DFT results

crystal; symmetry; theory; result
NbMnP; P6̄2m, hexagonal; r2SCAN meta-GGA; "formation energy relative to the convex hull 24 meV/atom; cohesive energy (E_coh) 5.18 eV/atom; Fermi-level density of states 0.44 per eV per atom; Sommerfeld parameter γ from the bare DOS at E_F 3.09 mJ/(mol K²); crystal density 7.27 g/cm^3"
LaPO; Cmcm, orthorhombic; r2SCAN meta-GGA; "formation energy relative to the convex hull 17 meV/atom; cohesive energy (E_coh) 5.93 eV/atom; Fermi-level density of states 0.17 per eV per atom; Sommerfeld parameter γ from the bare DOS at E_F 1.17 mJ/(mol K²); crystal density 5.41 g/cm^3"
FrYbSe₂; R3̄m, rhombohedral; r2SCAN+rVV10; "formation energy relative to the convex hull 2 meV/atom; Fermi-level density of states 0.71 per eV per atom; Sommerfeld parameter γ from the bare DOS at E_F 6.72 mJ/(mol K²); crystal density 7.12 g/cm^3; energy of formation including the spin-orbit interaction -1.790 eV/atom"
PtGeSi; P21/c; r2SCAN meta-GGA; "formation energy relative to the convex hull 92 meV/atom; cohesive energy (E_coh) 5.11 eV/atom; Fermi-level density of states 0.38 per eV per atom; Sommerfeld parameter γ from the bare DOS at E_F 2.70 mJ/(mol K²); crystal density 9.28 g/cm^3; energy of formation including the spin-orbit interaction -0.363 eV/atom"
TlV₂TeO₈; C2/m, monoclinic; r2SCAN meta-GGA; "formation energy relative to the convex hull 57 meV/atom; cohesive energy (E_coh) 4.89 eV/atom; Fermi-level density of states 0.19 per eV per atom; Sommerfeld parameter γ from the bare DOS at E_F 5.5 mJ/(mol K²); crystal density 4.68 g/cm^3; energy of formation including the spin-orbit interaction -1.830 eV/atom"
Sr₂RhPdZn; Imm2, orthorhombic; r2SCAN meta-GGA; "formation energy relative to the convex hull 0.0 meV/atom; cohesive energy (E_coh) 3.43 eV/atom; Fermi-level density of states 0.35 per eV per atom; Sommerfeld parameter γ from the bare DOS at E_F 4.15 mJ/(mol K²); crystal density 6.44 g/cm^3"
Fe₅Sb₄; Imm2, orthorhombic; r2SCAN meta-GGA; "formation energy relative to the convex hull 113 meV/atom; cohesive energy (E_coh) 3.61 eV/atom; Fermi-level density of states 0.35 per eV per atom; Sommerfeld parameter γ from the bare DOS at E_F 7.29 mJ/(mol K²); crystal density 8.13 g/cm^3; energy of formation including the spin-orbit interaction 0.116 eV/atom"
Ti₂MnCo₅B₂; P4/mbm, tetragonal; r2SCAN meta-GGA; "formation energy relative to the convex hull 32 meV/atom; cohesive energy (E_coh) 5.32 eV/atom; Fermi-level density of states 0.32 per eV per atom; Sommerfeld parameter γ from the bare DOS at E_F 7.6 mJ/(mol K²); crystal density 7.39 g/cm^3"
V₅Mn; C2/m, monoclinic; r2SCAN meta-GGA; "formation energy relative to the convex hull 15 meV/atom; cohesive energy (E_coh) 4.49 eV/atom; Fermi-level density of states 1.02 per eV per atom; Sommerfeld parameter γ from the bare DOS at E_F 14.46 mJ/(mol K²); crystal density 6.71 g/cm^3"
LaMg₂PtGe; I4mm, tetragonal; r2SCAN meta-GGA; "formation energy relative to the convex hull 0.0 meV/atom; cohesive energy (E_coh) 4.23 eV/atom; Fermi-level density of states 0.35 per eV per atom; Sommerfeld parameter γ from the bare DOS at E_F 4.15 mJ/(mol K²); crystal density 6.93 g/cm^3; energy of formation including the spin-orbit interaction -0.833 eV/atom"
Ba₅La₃Te₈; R3̄m, rhombohedral; r2SCAN+rVV10; "formation energy relative to the convex hull 33 meV/atom; cohesive energy (E_coh) 4.72 eV/atom; Fermi-level density of states 0.44 per eV per atom; Sommerfeld parameter γ from the bare DOS at E_F 16.6 mJ/(mol K²); crystal density 5.68 g/cm^3; energy of formation including the spin-orbit interaction -1.973 eV/atom"
Sc₄Nb₂Si₃C₃; C2/c, monoclinic; r2SCAN meta-GGA; "formation energy relative to the convex hull 72 meV/atom; cohesive energy (E_coh) 6.22 eV/atom; Fermi-level density of states 0.39 per eV per atom; Sommerfeld parameter γ from the bare DOS at E_F 11.0 mJ/(mol K²); crystal density 4.36 g/cm^3"